Task: estimate the DFT-r2SCAN result for a (110)-oriented surface of LiIO3 [Pnma, #62].
Answer: specific surface energy 0.33 J m-2

Task: estimate the r²SCAN+SOC result for a (110)-oriented surface of K2NaIrH6 [Fm-3m, #225] (8.5 Å film).
Answer: specific surface energy 0.52 J m-2

Q: What does r²SCAN+rVV10 give for a (001)-oriented surface of KCuSe2 [Pmmm, #47]?
A: The specific surface energy is 0.40 J m-2.

Task: estimate the DFT-PBEsol result for the (213) surface of Mn2RhPb [I-4m2].
Answer: specific surface energy 1.23 J m-2

Task: estimate the DFT-r2SCAN result for the (100) surface of SrCu2S2 [I41/amd].
Answer: specific surface energy 0.43 J m-2

Q: What does r²SCAN+rVV10 give for a (10-12)-oriented surface of GaSn4Sb [P63mc, #186]?
A: The specific surface energy is 0.75 J m-2.

Task: estimate the DFT-r2SCAN result for the (120) surface of CdInAsS [Pca21].
Answer: specific surface energy 0.45 J m-2

Task: estimate the r²SCAN+rVV10 result for the (112) surface of Tl5Se2I [I4/mcm] (ending in half a plane of Tl over Tl).
Answer: specific surface energy 0.31 J m-2

Task: estimate the r²SCAN+rVV10 result for a (201)-oriented surface of tetragonal As2O5.
Answer: specific surface energy 0.98 J m-2

Task: estimate the DFT-r2SCAN result for a (001)-oriented surface of SmMnSi [P4/nmm, #129] (Sm termination above Si).
Answer: specific surface energy 0.92 J m-2

Task: estimate the DFT-r2SCAN result for a (221)-oriented surface of Hf2ZrGe2 [P4/mbm, #127].
Answer: specific surface energy 1.87 J m-2

Q: What does DFT-r2SCAN give for a (112)-oriented surface of Pb2Ta2O7 [Ima2, #46]?
A: The specific surface energy is 0.81 J m-2.

Task: estimate the DFT-r2SCAN result for a (01-12)-oriented surface of MgPt3 [R-3m, #166].
Answer: specific surface energy 1.24 J m-2

Task: estimate the r²SCAN+rVV10 result for a (01-12)-oriented surface of CsBrF6 [R-3, #148].
Answer: specific surface energy 0.21 J m-2

Q: What does DFT-r2SCAN give for a (101)-oriented surface of defect chalcopyrite ZnIn2Te4?
A: The specific surface energy is 0.35 J m-2.

Task: estimate the DFT-r2SCAN result for the (110) surface of GaRuSbO6 [P42nm] (ending in 3 O over Ga2Ru2Sb2O6).
Answer: specific surface energy 1.28 J m-2

Q: What does r²SCAN+rVV10 give for a (110)-oriented surface of Li2SnSiS4 [I-42m, #121]?
A: The specific surface energy is 0.48 J m-2.

Task: estimate the DFT-r2SCAN result for a (10-10)-oriented surface of MnCo [P-3m1, #164] (4.2 Å film) (remark: doubtful).
Answer: specific surface energy 1.31 J m-2

Q: What does DFT-r2SCAN give for a (015)-oriented surface of Sc3Ni4Ge4 [Immm, #71] (no spin)?
A: The specific surface energy is 1.61 J m-2.

Task: estimate the r²SCAN+rVV10 result for a (100)-oriented surface of In2Se [Pnnm, #58] (In termination above Se and In).
Answer: specific surface energy 0.40 J m-2

Q: What does DFT-r2SCAN give for a (111)-oriented surface of Fe5Pt3 [Cmmm, #65]?
A: The specific surface energy is 2.08 J m-2.

Task: estimate the DFT-r2SCAN result for the (001) surface of SrY2O4 [Cmcm].
Answer: specific surface energy 1.14 J m-2

Q: What does DFT (LDA) give for a (110)-oriented surface of L10 TaIr (4.0 Å film)?
A: The specific surface energy is 3.64 J m-2.

Task: estimate the rMS-RPBEl result for a (110)-oriented surface of Hf2Ti3CN4 [I4mm, #107] (6.5 Å film) (remark: doubtful: it includes the strain energy of another functional's geometry).
Answer: specific surface energy 1.30 J m-2